Simulation summary

[HSE06, as a correction to r2SCAN+rVV10] lithium gallium telluride (LiGaTe₂) [#115], (112)-oriented surface (remark: about 1.6 eV less on a face of like energy): surface HSE06 ionization potential = 5.78 eV, surface electron affinity (EA) from the HSE06 hybrid functional = 4.27 eV
[r2SCAN+rVV10] AgOF₂ [#5]: CB effective mass mn* within the layers = 10 m_e, DOS effective mass md* of the conduction band = 14 m_e, NC (300 K) = 1.4e+21 cm^-3, E(next same-spin CB) − E(lowest CB) = 0.15 eV, valence-band hole effective mass = 25 m_e, in-plane effective mass of holes = 17 m_e
[r2SCAN] Hf₂ZrZn [#99]: Zn NQCC (absolute value) = 5.41 MHz, highest-frequency Zn NQR line = 1.62 MHz
[r2SCAN] barium bismuth oxyborate (BaBiBO₄) [#11], at 300 K: median heat-carrier MFP = 15 nm, κ-weighted median phonon speed = 1.9 km s⁻¹, τ_median of heat-conducting phonons = 8.0 ps
[PBEsol] Ti₂CN [#166]: logarithmically averaged phonon energy ħω_log = 44.8 meV, London magnetic penetration depth of the defect-free crystal = 38 nm, intrinsic coherence length ξ0 = 419 nm, superconducting gap anisotropy on the Fermi surface = 55 %, electron–phonon coupling constant times mean square phonon energy = 1225 meV²
[r2SCAN] ZrCo₃B₂ [#166]: ρ = 7.99 g/cm^3, atomization energy per atom = 5.83 eV/atom, density of states at the Fermi level = 0.37 per eV per atom
[r2SCAN's bands fitted to HSE06's (with spin-orbit coupling)] Pt₄SnGe₃Te₄ [#146], temperature: 300, bands: hse06, carriers: holes, doping: 19: bandgap of the input band structure (HSE06 with SOC) = 0.40 eV
[SevenNet-0 (machine-learned potential)] inverse spinel iron(II,III) oxide, +3% uniaxial strain along [001]: lowest zone-centre optic mode frequency (negative when imaginary) = -443.4 cm^-1